Formula; Space group; Case; Functional; Remark; Result
wurtzite ZnO; P63mc; Al on Zn's site next to Sn on Zn's site; r2SCAN; -; transition level above valence band (+3/+1) 1.03 eV
Mo2Zn3O9; P21/m; aluminum on the zinc site, Wyckoff position 2a (0, 0, 0); HSE06; further charges may be stable; "transition level above valence band (+1/0) 3.70 eV; transition level below conduction band (+1/0) 0.80 eV; transition level above valence band (0/-1) 4.14 eV; transition level below conduction band (0/-1) 0.35 eV"
benitoite-type BaSi4O9; -; interstitial silicon; HSE06; further charges may be stable; "transition level above valence band (+4/+2) 1.72 eV; transition level below conduction band (+4/+2) 4.46 eV; transition level above valence band (+2/+1) 3.14 eV; transition level below conduction band (+2/+1) 3.05 eV; transition level above valence band (+1/0) 4.56 eV; transition level below conduction band (+1/0) 1.63 eV"
PdSeO4; C2/c; chlorine on the oxygen site, frac. coords [0.02, 0.23, 0.08], Wyckoff symbol 8f; DD-RSH-CAM; -; "transition level above valence band (+1/0) 1.07 eV; transition level below conduction band (+1/0) 4.52 eV; transition level above valence band (0/-1) 2.79 eV; transition level below conduction band (0/-1) 2.79 eV"
MgAs2; I4122; As vacancy; HSE06; -; "transition level above valence band (+1/-1) 1.12 eV; transition level below conduction band (+1/-1) 0.37 eV"
θ-Al2O3; C2/m; silicon on the aluminum site neighboring an interstitial hydrogen atom; PBE0; at or just beyond a band edge in HSE06; "transition level above valence band (0/-2) 7.12 eV; transition level below conduction band (0/-2) 0.20 eV"
NaPO3; P-1; interstitial lithium atom; HSE06; further charges may be stable; "transition level above valence band (+1/0) 6.25 eV; transition level below conduction band (+1/0) 0.95 eV"
ZnBaAsF; P4/nmm; lanthanum on the barium site; HSE06; -; "transition level above valence band (+1/0) 0.99 eV; transition level below conduction band (+1/0) 0.01 eV"
orthorhombic-I HfO2; Pbca; niobium on the hafnium site; r²SCAN with HSE06 band edges; -; transition level above valence band (0/-1) 4.33 eV
GaMg2AgTe4; I-42m; interstitial hydrogen atom; r²SCAN+rVV10 with HSE06 band edges; -; "transition level above valence band (+1/-1) 1.07 eV; transition level below conduction band (+1/-1) 1.11 eV"
4H-SiC; -; germanium on the silicon site neighboring a carbon monovacancy; HSE06; -; "transition level above valence band (+2/+1) 1.64 eV; transition level below conduction band (+2/+1) 1.50 eV; transition level above valence band (+1/0) 1.71 eV; transition level below conduction band (+1/0) 1.43 eV; transition level above valence band (0/-1) 2.67 eV; transition level below conduction band (0/-1) 0.47 eV"
Ga2GeSe; I-42d; interstitial germanium; r²SCAN with HSE06 band edges; -; "transition level above valence band (+2/+1) 0.62 eV; transition level below conduction band (+2/+1) 0.57 eV; transition level above valence band (+1/0) 0.72 eV; transition level below conduction band (+1/0) 0.48 eV; transition level above valence band (0/-2) 0.91 eV; transition level below conduction band (0/-2) 0.29 eV"
LiBaAs; P-6m2; Li vacancy; r²SCAN+rVV10 with HSE06 band edges; further charges may be stable; "transition level above valence band (+3/-1) 0.08 eV; transition level below conduction band (+3/-1) 1.15 eV"
a-SiO2; -; arsenic on the silicon site, mean across sites; HSE06; "this method failed its lab check; a learned potential made the glass; HSE06 spreads holes too much in silica"; "transition level above valence band (+1/0) 3.87 eV; transition level below conduction band (+1/0) 3.63 eV; transition level above valence band (0/-1) 3.91 eV; transition level below conduction band (0/-1) 3.59 eV; transition level above valence band (+1/-1) 3.89 eV; transition level below conduction band (+1/-1) 3.61 eV"
Li3SbO4; P2/c; O vacancy, site 4g at 0.26 0.14 0.02; HSE06; further charges may be stable; "transition level above valence band (+2/0) 2.44 eV; transition level below conduction band (+2/0) 2.71 eV"
MgBi2O4; C2/m; aluminum on the magnesium site; r²SCAN with HSE06 band edges; further charges may be stable; "transition level above valence band (+1/-1) 3.21 eV; transition level below conduction band (+1/-1) 0.02 eV"